Simulation summary

r2SCAN with the gap of HSE06, with independent particles gives Rb2CrO3 [C2/c] a film's extinction coefficient k at 365 nm of 0.01 and a film's refractive index n at 365 nm of 1.96.